First-principles data

the yttrium bismuth oxide Y3BiO6 (Pm) was studied in r²SCAN+rVV10, where its magnetic moment equals 0.00 μB per formula unit.
Within HSE06, the gadolinium copper manganese germanide GdCuMnGe2 (I-4m2) (remark: another spin order may be lower) is found to have a magnetic moment of 11.16 μB per formula unit.